Task: estimate the DFT (PBE) result for WSe3 in P4/nmm (remark: doubtful: it relaxed to a cell whose proportions differ from the given one's by over 8%).
Answer: volume of the conventional unit cell (Z = 2) 303.4 Å³ and volume per atom 37.92 Å³

Q: What does PET-OMat-S (machine-learned potential) give for AlAu5Mg in P4/mmm, tetragonal?
A: The cell volume is 127.4 Å³, the number of atoms in the cell is 7 and the volume per atom is 18.20 Å³.